DFT results

When orthorhombic YCuSnS3 (space group Ama2, No. 40) is calculated with BEEF-vdW, the volume of the unit cell (Z = 4) is 541.1 Å³. When rhombohedral K3Rh9In3Sn8 (space group R-3m, No. 166) is calculated with r2SCAN+rVV10, the cell volume V (hexagonal axes, Z = 3) is 1608 Å³. We ran DFT (r2SCAN) on monoclinic InTi2O5 (space group C2/m, No. 12) and found that its cell volume V is 401.9 Å³ and its number of atoms in the cell is 32. When tetragonal Ba3Nb2Mo2O12 (space group I-42d, No. 122) is calculated with DFT-PBEsol, the conventional cell volume is 2040 Å³, the number of atoms in the cell is 152 and the volume per atom is 13.42 Å³. When monoclinic MoReC2Se2 (space group P2/m, No. 10) is calculated with DFT-PBE, the cell volume is 96.15 Å³ and the number of formula units Z is 1. We ran r2SCAN+rVV10 on tetragonal TlIn3F4 (space group I4mm, No. 107) and found that its cell volume V (Z = 2) is 305.1 Å³. When monoclinic Cd2Zn3Se2Te3 (space group Cm, No. 8) is calculated with Stillinger-Weber (force field), the volume of the unit cell is 560.8 Å³ and the number of atoms in the cell is 20. We ran r2SCAN+rVV10 on orthorhombic KMgI3 (space group Pnma, No. 62) and found that its volume of the conventional unit cell (Z = 4) is 710.4 Å³.